[r2SCAN+rVV10 with HSE06 band edges] CuC2N3 (space group Cmcm), Cu vacancy, in equilibrium with the phases into which the crystal would decompose: formation energy with Fermi level in mid gap = 1.13 eV
[r2SCAN with HSE06 band edges] α-cristobalite GeO2 (space group P41212), interstitial O, in the growth that favours it most: formation energy with Fermi level at valence band top (charge +2) = 0.55 eV, formation energy with Fermi level at valence band top (charge +1) = 1.35 eV, formation energy with Fermi level at valence band top (charge 0) = 2.96 eV, formation energy with Fermi level at valence band top (charge -1) = 6.54 eV, formation energy with Fermi level at valence band top (charge -2) = 10.20 eV
[r2SCAN meta-GGA] TiRu4Al3 (space group #139): lowest optical phonon at the zone centre (negative if imaginary) = 157.8 cm⁻¹
[PBEsol+SOC] Mg2Co3CuO8 (space group #160): largest spin moment on one atom = 0.377 μB, largest orbital moment on one atom, in size = 0.038 μB
[r2SCAN with HSE06 band edges] crystalline Pt on amorphous HfSiO4 with 4.5 O/nm² between them (remark: a learned potential made the glass; doubtful): hole barrier = 2.495 eV
[HSE06+BSE] CsAs4N3O6 (space group #191): binding energy of the lowest direct exciton = 1.341 eV, reflectance at 589 nm = 11.04 %, refractive index at 589 nm = 1.995
[r2SCAN+U] orthorhombic FeGaO3 (space group Pna21): bulk modulus = 193 GPa; vs measured: bulk modulus = 226 GPa (Pc2_1n)
[r2SCAN meta-GGA] Nb4GeC2N (space group P-6m2): nearest neighbours (Nb–C) = 2.16 Å, nearest neighbours (Nb–N) = 2.33 Å, nearest neighbours (Nb–Ge) = 2.77 Å